Calculated properties

## Ti3Co3Si2Ge (No. 174)
MACE-MPA-0 (machine-learned potential) results
unit cell volume (Z = 1): 119.1 Å³
volume per atom: 13.23 Å³